{"compound": "Hf2TiC2", "space_group": "C2/m", "method": "r²SCAN", "cell volume (Z = 4) [Å³]": 280.4, "volume per atom [Å³]": 14.02}
{"compound": "MoTiN2", "space_group": "P-6m2", "method": "PET-MAD-S 1.6 (machine-learned potential)", "volume of the unit cell (4 atoms) [Å³]": 38.44}